PtTi3O in No. 140 by r2SCAN meta-GGA → cell volume (20 atoms) 271.6 Å³
InGaTe2 in I4cm by GGA-PBEsol → cell volume (16 atoms) 459.4 Å³
Ni3Fe5 in No. 155 by PET-OMat-S (machine-learned potential) → cell volume (hexagonal axes) 277.9 Å³, number of formula units Z 3
AgMo3 in Pm-3m by DFT-LDA → cell volume (4 atoms) 60.01 Å³, volume per atom 15.00 Å³